First-principles data

Crystal  Symmetry  Method  Result
Rh6NiCu intermetallic  C2/m, no. 12  MACE-MPA-0 (machine-learned potential)  cell volume (Z = 2) 217.0 Å³; volume per atom 13.56 Å³
ScNi2Zn intermetallic  P4/mmm, no. 123  DFT-PBEsol  conventional cell volume 53.31 Å³; number of atoms in the cell 4; volume per atom 13.33 Å³
PtZrHf2Se7Te  Pm, no. 6  rVV10  volume of the unit cell 306.2 Å³; number of atoms in the cell 12
disodium telluride  Fm-3m, no. 225  DFT-PBE  unit cell volume (Z = 4) 393.0 Å³